Computed values

When O_F in tetragonal SrAgSF (No. 129) (growth conditions giving the lowest defect formation energy) is calculated with r2SCAN with HSE06 band edges (remark: further charges may be stable; The perfect crystal gains by a distortion that a defect or a carrier set off in another calculation, so it is probably unstable at 0 K, and these numbers are for the undistorted form), the formation energy at the VBM for charge state 0 is 1.93 eV and the formation energy at the VBM for charge state -1 is 2.22 eV.
We ran r2SCAN+rVV10 with HSE06 band edges on Ga on Na's site in K6Na3GaSb4 (P63/mmc) (in the growth that favours it most) (remark: further charges may be stable) and found that its formation energy at the VBM for charge state +2 is -0.27 eV, its formation energy at the VBM for charge state +1 is 0.28 eV and its formation energy at the VBM for charge state 0 is 0.91 eV.
When C_N in orthorhombic Ca3B2N4 (No. 58) (Wyckoff position 4g (0.08, 0.75, 0), chemical potential limit giving the lowest defect formation energy) is calculated with r2SCAN with HSE06 band edges, the formation energy at the VBM for charge state +1 is 1.36 eV, the formation energy at the VBM for charge state 0 is 1.99 eV and the formation energy at the VBM for charge state -1 is 3.39 eV.
When Mg on Al's site in Y4Al2O9 (P21/c) (site 4e at 0.09 0.68 0.38, in the growth that favours it most) is calculated with r2SCAN with HSE06 band edges, the formation energy at the VBM for charge state +1 is 1.28 eV, the formation energy at the VBM for charge state 0 is 1.85 eV and the formation energy at the VBM for charge state -1 is 3.40 eV.
When I_Te in tetragonal Sr3Te2S (No. 139) (growth conditions giving the lowest defect formation energy) is calculated with r2SCAN+rVV10 with HSE06 band edges (remark: further charges may be stable), the formation energy at the VBM for charge state +1 is -2.44 eV and the formation energy at the VBM for charge state 0 is 0.03 eV.
When Al on Mg's site in La3MgAlS7 (P63) (in the growth that favours it most) is calculated with r2SCAN with HSE06 band edges (remark: further charges may be stable), the formation energy at the VBM for charge state +1 is -2.04 eV.
We ran r2SCAN with HSE06 band edges on C_Sn in orthorhombic Ba2Sn (No. 62) (growth conditions giving the lowest defect formation energy) and found that its formation energy at the VBM for charge state +3 is 2.94 eV, its formation energy at the VBM for charge state +2 is 2.31 eV, its formation energy at the VBM for charge state +1 is 2.43 eV, its formation energy at the VBM for charge state 0 is 2.58 eV and its formation energy at the VBM for charge state -1 is 3.00 eV.
We ran r2SCAN+rVV10 with HSE06 band edges on Al_Sn in 1T-SnSe2 (growth conditions giving the lowest defect formation energy) and found that its formation energy at the VBM for charge state +1 is 0.52 eV, its formation energy at the VBM for charge state 0 is 0.90 eV and its formation energy at the VBM for charge state -1 is 1.28 eV.